{"formula": "Sb3AlNAs3", "sg": "Cm, #8", "case": "+3% biaxial strain in the (001) plane", "xc": "SOGGA", "lowest zone-center optical phonon frequency (negative if imaginary) [cm-1]": 26.87}
{"formula": "Zr4Ti3N7", "sg": "P-1, #2", "case": "neutral Zr vacancy (VZr) (site 1 of 2), 28-atom cell", "xc": "HSE06 hybrid DFT", "density of states within about 0.4 eV of the Fermi energy [states/eV per atom]": 0.237}
{"formula": "Ca (111) on a LiF (001) substrate", "xc": "r2SCAN+rVV10", "interfacial distance [Å]": 2.77}
{"formula": "Sr2HfPbO6", "sg": "R3, #146", "xc": "G0W0+BSE", "Eb^exc of the direct-exciton ground state [eV]": 0.512, "589 nm refractive index with excitonic contributions included": 2.223}
{"formula": "Pd6Au3Sb", "sg": "P2_1/m, #11", "xc": "r2SCAN meta-GGA", "plasma frequency [eV]": 4.00, "root-mean-square Fermi velocity [×10⁵ m/s]": 5.24, "ρ·λ [×10⁻¹⁶ Ω m²]": 17.2, "lowest Drude plasma frequency [eV]": 3.53, "maximum plasma frequency [eV]": 4.38, "ρλ product along the best axis [×10⁻¹⁶ Ω m²]": 14.7}
{"formula": "GaInO3", "sg": "R3m, #160", "xc": "DFT (PBEsol)", "volumetric mass density [g/cc]": 6.359, "nearest-neighbor distance averaged over all atoms [Å]": 2.037, "cell length a [Å]": 3.335, "c-axis lattice parameter [Å]": 18.91, "avg. NN distance at the In site (5 neighbors) [Å]": 2.101}
{"formula": "IrP3O9", "sg": "P-1, #2", "xc": "r2SCAN meta-GGA", "ωLO,max [cm-1]": 1274}
{"formula": "Zr2Ge", "sg": "P4/nmm, #129", "xc": "DFT (PBEsol)", "E_f [eV atom⁻¹]": -0.74}